DFT results

1. C₃Hf₂Mo₂ [I4/mmm]: PBEsol bulk modulus 260 GPa
2. VWMo4 [Cmmm]: r²SCAN bulk modulus 270 GPa
3. ScHfN2 [P63/mmc]: r²SCAN bulk modulus 243 GPa
4. Cl₂O₅Ra₃Tl₂ [I4/mmm]: r²SCAN bulk modulus 65 GPa
5. ordered ZnSe₀.₂₅S₀.₇₅ [P4̄3m]: r²SCAN bulk modulus 75 GPa
6. N₄OSc₅ [Immm]: r²SCAN bulk modulus 209 GPa
7. Al₄AuGe₂Sr [R3̄m]: r²SCAN bulk modulus 74 GPa
8. CuDyO₈W₂ [P1̄]: r²SCAN bulk modulus 99 GPa
9. AlO₆RhSr₂ [P6₃/mmc]: r²SCAN bulk modulus 147 GPa
10. FeGdSc₃₀Se₃₂Te₁₆ [Pmm2]: r2SCAN+rVV10 bulk modulus 48 GPa
11. AgMg₆Ni₂ [P3̄m1]: PBEsol bulk modulus 64 GPa
12. Li₄Se₄Sn [Pnma]: r2SCAN+rVV10 bulk modulus 30 GPa